Calculations on Al4Ta2C5 (R-3m) with anisotropic Eliashberg theory in PBEsol yield an anisotropic Eliashberg T_c of 3.6 K.